Q: What does PBEsol give for orthorhombic ordered Mg₀.₄Cd₀.₆S₀.₈Se₀.₂ (Imm2)?
A: The unit cell volume is 490.5 Å³ and the number of atoms in the cell is 20.

Q: What does r2SCAN give for monoclinic C1 Ce1 O1 (C2/m)?
A: The unit cell volume is 178.1 Å³ and the number of atoms in the cell is 12.

Q: What does Stillinger-Weber (force field) give for rhombohedral Cd6 Hg1 S7 (R3m)?
A: The unit cell volume (hexagonal axes, Z = 3) is 1045 Å³.

Q: What does r2SCAN give for AuAg4In3 (P-6m2)?
A: The unit cell volume is 162.4 Å³ and the number of formula units Z is 1.

Q: What does r2SCAN give for tetragonal Fe1 In5 Zr1 (P4/mmm)?
A: The unit cell volume (Z = 1) is 150.2 Å³ and the volume per atom is 21.46 Å³.

Q: What does mBEEF give for tetragonal As1 Sc2 Se1 (P4/mmm)?
A: The unit cell volume (4 atoms) is 82.71 Å³.

Task: estimate the r2SCAN+D4 result for C6H6N2O4S (Cc).
Answer: unit cell volume 762.8 Å³, number of atoms in the cell 76 and volume per atom 10.04 Å³

Q: What does r2SCAN give for LuPt2Si2 (I4/mmm)?
A: The unit cell volume is 167.2 Å³ and the number of formula units Z is 2.